Calculated properties

monoclinic NbZnSr₂O₆ in P2₁/c, No. 14 | DFT-r2SCAN | Sr-4d N(E_F) per eV per Sr atom 0.016 | Zn-3d N(E_F) per eV per Zn atom 0.24 | Nb-4d N(E_F) per eV per Nb atom 0.031 | O-2p N(E_F) per eV per O atom 0.43
Fe21Al2B6 in Fm-3m | DFT-r2SCAN | distance between the nearest iron and boron atoms 2.10 Å | d_NN(Fe–Fe) 2.34 Å | distance between the nearest iron and aluminum atoms 2.50 Å
orthorhombic Cu₂Y₂O₅ in Pnma, No. 62 | DFT-r2SCAN | RMS atomic displacement (O, a axis, 298 K) 0.082 Å | rms displacement of O along the b axis at 298 K 0.076 Å | rms thermal displacement of O atoms parallel to c at 298 K 0.083 Å
orthorhombic Ni₂Mn in Pnma, No. 62 | DFT-r2SCAN | net spin moment 1.69 Bohr magnetons per atom